Simulation summary

[r2SCAN] Al2CoMo [P4/mmm] (remark: not the ground state; doubtful): unit cell volume (4 atoms) = 53.62 Å³, volume per atom = 13.40 Å³
[PET-OMat-S (machine-learned potential)] Co2AlBe [Fm-3m]: unit cell volume = 164.2 Å³, number of formula units Z = 4
[r2SCAN+rVV10] WAg4Te4 [P-1]: unit cell volume = 893.2 Å³, number of atoms in the cell = 36
[r2SCAN] MoNbAs4 [P2/m]: unit-cell volume (Z = 2) = 211.1 Å³
[PET-MAD-S 1.6 (machine-learned potential)] Sn2Be2P3Sb [C2]: volume of the unit cell = 346.9 Å³, number of formula units Z = 2
[PET-OMat-S (machine-learned potential)] orthorhombic PtSi [Pnma]: unit cell volume (Z = 4) = 122.5 Å³
[r2SCAN] PaCuSe3 [Cmcm]: unit cell volume = 463.4 Å³, number of atoms in the cell = 20
[r2SCAN] Au4Ca3Ba2 [P21/c]: unit cell volume = 531.7 Å³, number of formula units Z = 2
[optPBE-vdW] TaOsRh2 [C2/m]: conventional cell volume (Z = 2) = 120.1 Å³, volume per atom = 15.01 Å³
[r2SCAN] Pb2IrCa [Cmcm]: conventional cell volume = 388.2 Å³, number of formula units Z = 4, volume per atom = 24.26 Å³
[HSE06] CaNiO [P42/mmc]: cell volume V = 87.63 Å³, number of formula units Z = 2, volume per atom = 14.61 Å³
[PBEsol] SrCo2O3 [Cmmm]: unit cell volume = 151.7 Å³, number of formula units Z = 2